DFT results

| Formula | Symmetry | System | Method | Result |
|---|---|---|---|---|
| α-quartz SiO2 | P3221, trigonal | oxygen-zirconium pair (O_{i}–Zr_{Si}) | r2SCAN | transition level above valence band (+2/+1) 0.12 eV; transition level above valence band (+1/0) 0.69 eV; transition level above valence band (0/-1) 2.67 eV; transition level above valence band (-1/-2) 3.46 eV |
| La2NpPuN6 | P21/c, monoclinic | - | r2SCAN | calculated band gap 0.92 eV |
| NaAuI4O12 | P1, triclinic | tungsten substitutional on iodine (site 2 of 4), 1-in-8 replacement | v2-sregTM | net spin moment of the cell 1.024 μB; largest spin moment on one atom 0.504 μB |
| SnGe4C | I-4m2, tetragonal | external pressure of 2 GPa | r2SCAN | lowest optical phonon at the zone centre (negative if imaginary) 55.69 cm⁻¹ |